Computed values

crystal & space group & case & theory & result \\
\hline
SnPbGe4 (tin lead germanide) & No. 44 & shear strain of +2.25% between the [010] and [100] directions & PET-OMAD-S (machine-learned potential) & total energy per atom referenced to zero strain 0.608 meV per atom; shear stress 0.304 GPa \\
Al4NP3 & No. 38 & +0.75% biaxial strain parallel to (001) & GFN1-xTB (tight binding) & total energy per atom referenced to zero strain 0.680 meV per atom; half-trace of the in-plane stress tensor (compression negative) 0.745 GPa \\
Rb4Al5In intermetallic & No. 44 & +1% biaxial strain parallel to (001) & r2SCAN & total energy per atom referenced to zero strain 1.132 meV per atom; half-trace of the in-plane stress tensor (compression negative) 0.543 GPa \\
Y4GeBiSe2 & No. 74 & -3% biaxial (001) strain at constant perpendicular cell length & PET-MAD-S 1.6 (machine-learned potential) & total energy per atom referenced to zero strain 27.67 meV per atom; half-trace of the in-plane stress tensor (compression negative) -6.151 GPa \\